First-principles data

BiTeO4 (C2) by DFT (r2SCAN) -> splitting of the top two valence bands 0.08 eV
trigonal TiNbNH (P3m1, No. 156) by DFT (r2SCAN) -> formation energy -1.05 eV atom⁻¹
triclinic C<sub>24</sub>H<sub>26</sub>N<sub>4</sub>O<sub>6</sub>S<sub>2</sub> (P-1, No. 2) by r²SCAN+rVV10 -> effective electron mass in the b direction 6.3 m0
hexagonal intermetallic Ba<sub>2</sub>Ca<sub>3</sub>Al<sub>5</sub>Sn (P-6m2, No. 187) by DFT (r2SCAN) -> plasma energy 2.15 eV, r.m.s. Fermi speed 4.43 ×10⁵ m/s, resistivity–mean free path product (ρλ) 49.4 ×10⁻¹⁶ Ω m², minimum plasma energy ħω_p 1.49 eV, max. plasma freq. 2.41 eV, ρλ along the most favorable axis 39.1 ×10⁻¹⁶ Ω m²
Rh (001) on top of V-terminated V<sub>3</sub>Si (001) by r²SCAN+rVV10 -> film–substrate separation 0.96 angstrom
orthorhombic titanium ruthenium silicide TiRu<sub>6</sub>Si<sub>5</sub> (Cmmm, No. 65) by DFT (r2SCAN) -> plasma energy 2.58 eV, r.m.s. Fermi speed 5.85 ×10⁵ m/s, resistivity–mean free path product (ρλ) 45.2 ×10⁻¹⁶ Ω m², minimum plasma energy ħω_p 2.02 eV, max. plasma freq. 2.97 eV, ρλ along the most favorable axis 36.6 ×10⁻¹⁶ Ω m²
B3 magnesium selenide, conduction electrons by r²SCAN+SOC -> peak relaxation-time-normalized power factor at 300 K 2.0 ×10¹⁰ W/(m K² s), peak relaxation-time-normalized power factor at 600 K 10 ×10¹⁰ W/(m K² s), peak relaxation-time-normalized power factor at 900 K 24 ×10¹⁰ W/(m K² s)
cubic intermetallic LaMg<sub>2</sub>In (F-43m, No. 216) by DFT (r2SCAN) -> average partial charge on lanthanum by Bader partitioning 0.89 e, average partial charge on magnesium by Bader partitioning 0.58 e, average partial charge on indium by Bader partitioning -2.04 e
orthorhombic cesium thallium antimonide CsTl<sub>4</sub>Sb<sub>2</sub> (Cmmm, No. 65) by r²SCAN+rVV10 -> electronic density of states at the Fermi level N(E<sub>F</sub>) 0.31 per eV per atom
orthorhombic manganese iron boride MnFeB (Pnma, No. 62) by DFT (r2SCAN) -> G-modulus 140 GPa, modulus of elasticity in tension 346 GPa, Poisson's ratio 0.23, density 7.07 g/cm3, B 217 GPa, universal elastic anisotropy (A<sub>U</sub>) 0.49
orthorhombic HgC<sub>4</sub>N<sub>2</sub>H<sub>4</sub>Br<sub>2</sub> (Imma, No. 74) by r²SCAN+rVV10 -> average Bader volume per Hg atom 20.1 Å^3, average Bader volume per C atom 10.8 Å^3, average Bader volume per N atom 12.5 Å^3, average Bader volume per H atom 5.7 Å^3, average Bader volume per Br atom 35.6 Å^3
tetragonal ordered In<sub>0.4</sub>Ga<sub>0.4</sub>Al<sub>0.2</sub> (P4/mbm, No. 127) by DFT (r2SCAN) -> principal EFG component V<sub>zz</sub> at the In site 4.36 ×10²¹ V/m², EFG asymmetry (In) 1, magnitude of the In quadrupole coupling constant 81.3 MHz, position of the highest-frequency peak in the indium NQR spectrum 12.4 MHz, principal EFG component V<sub>zz</sub> at the Ga site 3.61 ×10²¹ V/m², EFG asymmetry (Ga) 0.46
tetragonal sodium erbium molybdenum oxide Na<sub>5</sub>ErMo<sub>4</sub>O<sub>16</sub> (I4<sub>1</sub>/a, No. 88) by DFT (r2SCAN) -> static ε<sub>r</sub> 7.7
monoclinic yttrium copper nitride Y<sub>6</sub>Cu<sub>2</sub>N (P2<sub>1</sub>/c, No. 14) by DFT (r2SCAN) -> plasma energy 1.50 eV, r.m.s. Fermi speed 1.50 ×10⁵ m/s, resistivity–mean free path product (ρλ) 35.5 ×10⁻¹⁶ Ω m², minimum plasma energy ħω_p 1.31 eV, max. plasma freq. 1.63 eV, ρλ along the most favorable axis 29.8 ×10⁻¹⁶ Ω m²
monoclinic Mg<sub>2</sub>Cr<sub>8</sub>Ir<sub>4</sub>Pd<sub>9</sub>Ag (Pm, No. 6) by DFT (r2SCAN) -> formation energy -0.26 eV atom⁻¹
orthorhombic ordered BeS<sub>0.5</sub>Te<sub>0.5</sub> (Pmc2<sub>1</sub>, No. 26) by MACE-MPA-0 (machine-learned potential) -> bulk modulus K 74 GPa